First-principles data

According to r2SCAN+rVV10 with HSE06 band edges, zirconium on the praseodymium site (Zr_Pr) in CsPrS2 [R-3m] (remark: further charges may be stable) has a no-phonon line energy for hole trapping by the defect in charge state 0 of 2.67 eV, a Franck-Condon shift d_FC for capture of a hole by a center of charge 0 of 0.33 eV, a mean energy of the phonons coupled to hole capture by a centre of charge 0 of 31 meV, a lower-bound estimate of the Huang–Rhys parameter S for hole trapping in charge state 0 of 10.4, a classical barrier for nonradiative hole capture in charge state 0 of 4.21 eV and a luminescence peak if a centre of charge 0 captures a hole radiatively of 2.34 eV.